DFT results

When CsGaCdBr6 in P312 is calculated with HSE, the conventional cell volume (Z = 1) is 344.0 Å³. We ran PET-OMat-S (machine-learned potential) on CaMg3Hf4Co6 in Pm and found that its conventional cell volume (Z = 1) is 235.1 Å³ and its volume per atom is 16.80 Å³.